DFT results

[r2SCAN] CaMnZnGe₂ in I4̄m2: theoretical density = 5.38 g/cc, signed distance to the hull of all other phases (positive above) = 3 meV atom⁻¹, E_coh = 3.36 eV atom⁻¹, total DOS at the Fermi energy = 0.34 per eV per atom
[r2SCAN+D4] PNH₃Cl₃ in P1, spin-unpolarized: theoretical density = 1.90 g/cc
[r2SCAN] CoBe3 in Pm-3m: theoretical density = 4.27 g/cc, signed distance to the hull of all other phases (positive above) = 53 meV atom⁻¹, E_coh = 4.20 eV atom⁻¹, total DOS at the Fermi energy = 0.44 per eV per atom
[r2SCAN+rVV10] Fe₃O₄ in Imma: theoretical density = 5.31 g/cc, signed distance to the hull of all other phases (positive above) = -26 meV atom⁻¹, E_coh = 5.42 eV atom⁻¹, total DOS at the Fermi energy = 0.34 per eV per atom; vs measured: Fe3O4 (Fd-3m): cohesive energy 5 eV per atom (heat of atomization of crystalline solid); Fe3O4 (spinel, Fd-3m): density 5.24 g/cm³ (X-ray density)